DFT results

Q: What does DFT (PBEsol) give for the cobalt silver boride CoAgB2 in Amm2?
A: The conventional cell volume is 78.36 Å³ and the number of formula units Z is 2.

Task: estimate the r2SCAN+rVV10 result for Nb4H3Se2S6 in P-6m2.
Answer: cell volume V (15 atoms) 249.0 Å³